[DFT (r2SCAN)] AlZnSc (Imma, orthorhombic): interband ε2 (3 eV) = 11, interband ε2 (5 eV) = 14
[hybrid DFT (HSE06)] NiCo3Rh2Ti2 (Fmmm, orthorhombic), under uniaxial strain of +2.4% in the [001] direction: lowest optical phonon at the zone centre (negative if imaginary) = 107.6 cm⁻¹
[DFT-PBEsol] In3Zn2Y3 (P-62m, hexagonal): density of states within about 0.2 eV of the Fermi level = 0.609 states/eV per atom
[r2SCAN+DMFT at 600 K with a fixed double counting, paramagnetic] MnTi12Sc3C16 (Im-3m, cubic), double counting: fixed, bands: r2scan, kelvin: 600: paramagnet's gap by DMFT = 0.0 eV, paramagnet's largest lasting local moment along one axis by DMFT = 1.88 μB, largest instantaneous local moment along one axis by DMFT = 2.52 μB
[DFT-PBEsol] Ti3HfZr2O2 (Imm2, orthorhombic): theoretical band gap = 0.00 eV
[DFT (r2SCAN)] PdNiLa (P-6m2, hexagonal): field gradient Vzz (La) = -5.50 ×10²¹ V/m², field gradient's asymmetry (La) = 0.00, quadrupole coupling size (La) = 27.4 MHz, highest NQR line (La) = 5.87 MHz, field gradient Vzz (Ni) = 0.69 ×10²¹ V/m², field gradient's asymmetry (Ni) = 0.00
[DFT (r2SCAN)] CuCaSi (P-6m2, hexagonal): sunlight absorbed by an opaque piece = 40 %, width of hyperbolic range = 0.17 eV, mean interband ε2 from 800 to 2500 nm = 13
[DFT (r2SCAN)] GaCu3 (I4/mmm, tetragonal): energy of formation = -0.10 eV per atom
[DFT (r2SCAN)] BiRh4Mg5 (P4/mmm, tetragonal): nearest neighbours (Mg–Rh) = 2.64 Å, nearest neighbours (Bi–Bi) = 3.18 Å
[hybrid DFT (HSE06)] VTa2CN2 (Cm, monoclinic) (remark: doubtful: it includes the strain energy of another functional's geometry): energy of formation = -0.93 eV per atom
[DFT (r2SCAN)] Ga3PtLa2 (Fmmm, orthorhombic): mean Bader basin volume (La) = 22.9 Å³, mean Bader basin volume (Pt) = 28.4 Å³, mean Bader basin volume (Ga) = 22.2 Å³
[r2SCAN+U] Cr2BiBaO8 (C2/m, monoclinic): volume = 17.8 Å³ per atom
[r2SCAN with HSE06 band edges] Si (110) covered by GdSi, with segregated Al (remark: this method failed its lab check; 4f levels left out): electron barrier = 0.47 eV, hole barrier = 0.65 eV
[DFT (r2SCAN)] Pd7InAs2 (I4/mmm): states at the Fermi level = 0.38 per eV per atom
[r2SCAN+rVV10] ZnCuMnP2 (Pnma, orthorhombic): net moment = 0.82 μB per atom
[DFT (r2SCAN)] AuPtLa (Pmma, orthorhombic): wavelength (dip in reflectance) = 510 nm, reflectance (dip in reflectance) = 40 %
[r2SCAN+U] BaLa4Cu4FeO13 (P4/m): largest atomic moment = 3.85 μB, magnetisation = 0.00 T, size of the spin polarisation at Fermi level = 0.00 %, lead of parallel spins over the best other order = -70 meV per magnetic atom
[PET-OMat-S (machine-learned potential)] AuNb (Pmma, orthorhombic): lowest optical phonon at the zone centre (negative if imaginary) = 83.42 cm⁻¹
[hybrid DFT (HSE06)] TiCuRbSeS2 (P21/m, monoclinic): theoretical least direct gap = 1.10 eV, theoretical band gap with spin-orbit coupling = 1.01 eV
[DFT (r2SCAN)] Ti5Li3Na5O14 (P1, triclinic): nearest neighbours (Ti–O) = 1.82 Å, nearest neighbours (Li–O) = 2.03 Å, nearest neighbours (Na–O) = 2.25 Å
[r2SCAN+D4] ThGaSe3 (R-3, rhombohedral): shear modulus = 12 GPa, Young's modulus = 31 GPa
[r2SCAN+U] strontium cobalt tungstate (P-1, triclinic): sizes of spin moments (with spin-orbit coupling, Co) = 2.62 μB
[r2SCAN+rVV10] TiNi3Ge2 (P63/mmc), Si substituting for Ge, 1 in 12 (remark: doubtful: it includes the strain energy of another functional's geometry): substitution energy = -0.56 eV
[r2SCAN+D3(BJ)] SnAl2Si3O11 (P1, triclinic): theoretical smallest direct gap = 2.985 eV